First-principles data

* La5Rh4 in Pnma, (010) surface, Rh termination above La: r2SCAN meta-GGA isotropic surface stress f (tensile positive) -0.8 N/m
* In2O3 in Pbca, electrons: HSE06 + spin-orbit coupling (PF/τ)_max (300 K) 1.9 ×10¹⁰ W/(m K² s), (PF/τ)_max (600 K) 5.2 ×10¹⁰ W/(m K² s), (PF/τ)_max (900 K) 9.4 ×10¹⁰ W/(m K² s)
* TaPd2 in Immm: r2SCAN meta-GGA max. phonon frequency 219 1/cm, average phonon wavenumber 139 1/cm, Debye temperature Θ_D based on the mean phonon frequency ⟨ω⟩ 267 K, maximum phonon gap width Δω_max 0 1/cm, ZPVE 25.9 meV per atom, constant-volume specific heat capacity at 298 K 0.182 J/(g K)
* zincblende AlAs, diffusion of the Sn_{Al}-Va_{Al} complex, charge state -2: RPA+ on HSE06's orbitals (remark: this method missed its lab check) barrier to long-range migration in 3D 1.96 eV
* Ba2La2Cu2Ti2O11 in P4/mmm: r2SCAN+U shortest Ti–O distance 1.84 Å, shortest Cu–O distance 1.98 Å, shortest La–O distance 2.52 Å, shortest Ba–O distance 2.81 Å
* C5H4N4O in P2_1/c: r2SCAN+rVV10 electron effective mass for density of states calculations 5.0 m₀, conduction band effective density of states N_c at 300 K 2.8e+20 cm⁻³, energy difference between the first and second conduction bands 0.00 eV, m_h 7.8 m₀, valence band DOS mass 8.4 m₀, N_v at 300 K 6.1e+20 cm⁻³
* KNiUS3 in Cmcm: r2SCAN meta-GGA magnetic moment per atom 0.2 μ_B/atom
* BiOCl on PtSTe: r2SCAN+rVV10 interlayer binding energy per unit area 12.4 meV/Å^2, interlayer spacing 3.59 Å, interfacial dipole shift -0.0227 eV
* Ce2HfNbN5 in Cmc2_1: r2SCAN meta-GGA shortest Nb–N distance 1.92 Å, shortest Hf–N distance 2.13 Å, shortest Ce–N distance 2.32 Å
* LuSc6Se8 in P63mc: r2SCAN meta-GGA cell volume per atom 22 A^3/atom
* VOF2 in Cc: r2SCAN+U magnetic moment per atom 0.0 μ_B/atom
* SrZn2F6 in P-31m: DFT (PBEsol) cell volume per atom 14 A^3/atom